Computed values

Calculations on NaK2Cs3P3H3 [R3, No. 146] with r2SCANh yield a calculated band-gap energy of 1.79 eV.
With G₀W₀@r2SCAN with spin-orbit coupling, we obtain for Cr2HgS4 [Fd-3m, No. 227] (on the r2SCAN structure) a calculated band-gap energy of 1.00 eV. When Cr2HgS4 (Fd-3m) is measured, the optical gap is 1.4 eV (spinel, 298 K).
With r²SCAN, we obtain for ZnMgLi5As3 [P3m1, No. 156] a calculated band-gap energy of 1.45 eV.
With HSE06, we obtain for VPdTe6 [P-1, No. 2] a calculated band-gap energy of 0.00 eV.